DFT results

According to r2SCAN, MgIrO4 [Pnc2] (at 600 K) has a median phonon mean free path for heat conduction of 30 nm, a median group velocity of heat-carrying phonons of 3.2 km/s and a median phonon lifetime (heat-carrying modes) of 8.0 ps.